Computed values

When TiCoAl (space group I4mm) (-1% uniaxial strain along [001]) is calculated with HISS, the calculated electronic band gap is 0.00 eV.

We ran r²SCAN on Ba6Ga2O (space group P21/c) and found that its calculated electronic band gap is 0.00 eV.

When ScAuTe$_{2}$ (space group R$\bar{3}$m) is calculated with r²SCAN, the calculated electronic band gap is 0.00 eV.

When C15 PrPt$_{2}$ is calculated with r²SCAN (remark: 4f levels left out), the calculated electronic band gap is 0.00 eV.

We ran HSE06 on LiIrS$_{2}$ (space group P$\bar{3}$m1) and found that its calculated electronic band gap is 2.19 eV.

We ran HSE06 on Pd$_{3}$Zn$_{2}$O$_{8}$ (space group C2/m) and found that its calculated electronic band gap is 2.49 eV.

When Cs2NbBr6 (space group C2/m) is calculated with MS-B86bl, the calculated electronic band gap is 0.00 eV.

We ran r2SCAN+rVV10 on C$_{12}$H$_{10}$ClN$_{3}$O$_{4}$ (space group P$\bar{1}$) and found that its calculated electronic band gap is 2.22 eV.